Simulation summary

amorphous GeAsTeSe (atomic ratio Ge:As:Te:Se = 17:31:23:29); r2SCAN+rVV10 (remark: a learned potential made the glass); S_vib at T = 300 K 5.08 k_B per atom; zero-point energy 25.5 meV atom⁻¹
amorphous W53B37N5Ta5; r²SCAN (remark: a learned potential made the glass); S_vib at T = 300 K 2.98 k_B per atom; zero-point energy 58.4 meV atom⁻¹
amorphous Ti–Si–Ta–O (16.6 at.% Ti, 11.4 at.% Si, 4.6 at.% Ta and 67.4 at.% O); r2SCAN+rVV10 (remark: a learned potential made the glass); S_vib at T = 300 K 2.02 k_B per atom; zero-point energy 84.9 meV atom⁻¹
amorphous Co41B24Zr20Fe15; r²SCAN (remark: a learned potential made the glass); S_vib at T = 300 K 3.10 k_B per atom; zero-point energy 49.0 meV atom⁻¹